DFT results

Q: What does r2SCAN give for BaAu4Sn4 (C2/m)?
A: The states at the Fermi level is 0.44 per eV per atom.

Task: estimate the r2SCAN result for NaCuCd2F8 (Cmmm).
Answer: calculated band gap 1.62 eV

Q: What does r²SCAN shifted to the HSE06 gap give for Sr2CaTi3O9 (P4/mmm)?
A: The refractive index at long wavelengths is 2.22, the electronic permittivity is 4.94, the refractive index at 589 nm is 2.31, the birefringence at long wavelengths is 0.002, the birefringence at 589 nm is 0.002 and the Abbe number is 19.

Q: What does r²SCAN+U give for YCrF5 (P21/c)?
A: The elastic constant (C44) is 11.5 GPa, the elastic constant (C55) is 11.9 GPa, the elastic constant (C66) is 41.7 GPa, the elastic constant (C15) is -4.6 GPa, the elastic constant (C25) is 2.6 GPa and the elastic constant (C35) is -15.6 GPa.